Calculated properties

## Cd$_2$HgZnSTe$_3$ [Amm2]
PET-OMat-S (machine-learned potential) results
lowest optical phonon at the zone centre (negative if imaginary): 13.07 cm⁻¹

## TeSe$_2$ [C2], ε_[010] = -1%, uniaxial
rVV10 results
remark: doubtful: it relaxed to a cell whose proportions differ from the given one's by over 8%
lowest optical phonon at the zone centre (negative if imaginary): 97.07 cm⁻¹

## Ba3OSe2 [P-3m1]
PBEsol results
lowest optical phonon at the zone centre (negative if imaginary): 43.79 cm⁻¹
mean electronic relative permittivity: 5.475
long-wavelength refractive index (mean over directions): 2.340

## MnCu$_2$Al Heusler alloy [Fm$\bar{3}$m]
r2SCAN results
lowest optical phonon at the zone centre (negative if imaginary): 149.6 cm⁻¹